{"compound": "ZnBPO", "space_group": "R3m, rhombohedral", "method": "DFT (r2SCAN)", "net moment per formula unit [μB]": 0.00}
{"compound": "CrFe3Ge8", "space_group": "C222, orthorhombic", "method": "optB88-vdW", "remark": "another spin order may be lower", "net moment per formula unit [μB]": 4.17}
{"compound": "RbMnSe2", "space_group": "I-4m2, tetragonal", "method": "hybrid DFT (HSE06)", "net moment per formula unit [μB]": 4.0}
{"compound": "Eu3S4 (europium(II,III) sulfide)", "space_group": "I-43d, cubic", "method": "revPBE", "net moment per formula unit [μB]": 19.00}
{"compound": "InCr3O4Cl4", "space_group": "Pmm2, orthorhombic", "method": "r²SCAN+rVV10", "remark": "another spin order may be lower", "net moment per formula unit [μB]": 9.0}
{"compound": "MgTiTeO6", "space_group": "P4_2nm, tetragonal", "method": "DFT (r2SCAN)", "net moment per formula unit [μB]": 0.00}
{"compound": "Sr2RuBiO6", "space_group": "Fm-3m, cubic", "method": "DFT (r2SCAN)", "remark": "another spin order may be lower", "net moment per formula unit [μB]": 3.0}
{"compound": "VIr", "space_group": "Pm-3m, cubic", "method": "AM05+SOC", "net moment per formula unit [μB]": 1.57}
{"compound": "Ta3Os2Si3", "space_group": "Cmcm, orthorhombic", "method": "DFT (r2SCAN)", "net moment per formula unit [μB]": 0.00}
{"compound": "Sc9Sb3N8", "space_group": "P-3m1", "method": "DFT (PBEsol)", "net moment per formula unit [μB]": 0.00}
{"compound": "GeVF5", "space_group": "C2/c, monoclinic", "method": "r²SCAN+U", "net moment per formula unit [μB]": 2.00}
{"compound": "Cs3LiF4", "space_group": "C2/m, monoclinic", "method": "DFT (r2SCAN)", "net moment per formula unit [μB]": 0.00}
{"compound": "FeNi12Ge3", "space_group": "P4/mmm", "method": "DFT (r2SCAN)", "net moment per formula unit [μB]": 6.50}
{"compound": "EuNiIO6", "space_group": "P312", "method": "DFT (r2SCAN)", "net moment per formula unit [μB]": 8.00}
{"compound": "NaFe2O2N", "space_group": "Cmc2_1, orthorhombic", "method": "DFT (r2SCAN)", "net moment per formula unit [μB]": 0.00}
{"compound": "Ac2MgO4", "space_group": "I4/mmm", "method": "r²SCAN+U+rVV10", "net moment per formula unit [μB]": 0.00}